First-principles data

Within r2SCAN meta-GGA, Ca<sub>2</sub>PSb<sub>2</sub> (space group No. 71) is found to have a formation energy per atom of -0.8 eV atom⁻¹.
K<sub>3</sub>O<sub>9</sub>ScU<sub>2</sub> (space group No. 164) was studied in r2SCAN meta-GGA, where its formation energy per atom equals -3.1 eV atom⁻¹.
Within r2SCAN meta-GGA, La<sub>2</sub>Ni (space group No. 189) is found to have a formation energy per atom of -0.2 eV atom⁻¹.
SrZrPb2O7 (space group C2) was studied in DFT (PBEsol), where its formation energy per atom equals -1.9 eV atom⁻¹.
Within r2SCAN meta-GGA, Au<sub>3</sub>Ba<sub>2</sub>P (space group No. 25) is found to have a formation energy per atom of -0.9 eV atom⁻¹.
Within r2SCAN+D3(BJ), S<sub>4</sub>Se<sub>6</sub>Sn<sub>3</sub>Zr<sub>2</sub> (space group No. 156) is found to have a formation energy per atom of -1.0 eV atom⁻¹.
As<sub>4</sub>Ga<sub>4</sub>HgSe (space group No. 160) was studied in r2SCAN+rVV10, where its formation energy per atom equals -0.4 eV atom⁻¹.
Fe<sub>3</sub>GeNb<sub>4</sub> (space group No. 229) was studied in r2SCAN meta-GGA, where its formation energy per atom equals 0.0 eV atom⁻¹.
AgO<sub>2</sub>Y<sub>2</sub> (space group No. 139) was studied in MACE-MPA-0 (machine-learned potential), where its formation energy per atom equals -2.5 eV atom⁻¹.
Within r2SCAN meta-GGA, La6Ru2Ir (space group C2/m) is found to have a formation energy per atom of -0.3 eV atom⁻¹.
Within DFT (PBEsol), Sc6TeSe3 (space group P21/m) is found to have a formation energy per atom of -1.2 eV atom⁻¹.
Within r2SCAN+rVV10, ordered CdTe<sub>0.2</sub>Se<sub>0.8</sub> (space group No. 156) is found to have a formation energy per atom of -0.7 eV atom⁻¹.